DFT results

When rubidium aluminate in No. 122 is calculated with GGA-PBEsol, the C13 is 56.70 GPa, the C33 is 87.02 GPa, the C44 is 25.91 GPa, the Poisson's ratio νH in the Hill approximation is 0.317, the longitudinal sound velocity vl (polycrystalline) is 5.397 km/s and the speed of sound (shear waves, polycrystal) is 2.796 km/s.
We ran r2SCAN+rVV10 on Mo2Te3Se in No. 6 and found that its bare plasma frequency ωpl is 1.40 eV, its square root of the mean-square Fermi velocity is 3.06 ×10⁵ m/s, its figure of merit ρ0λ is 80.9 ×10⁻¹⁶ Ω m², its smallest principal plasma frequency is 0.61 eV, its ωp,max is 1.70 eV and its resistivity–mean free path product along the best axis is 53.8 ×10⁻¹⁶ Ω m².
We ran r2SCAN+rVV10 on Bi2MnTe4 in C2/m and found that its bulk modulus B0 is 31 GPa.
When a defect pair of a Na-for-Sn substitution and a N-for-O substitution (Na_Sn–N_O) in α-stannous oxide is calculated with HSE, the net magnetic moment of the defect with charge -2 is 0 μ_B.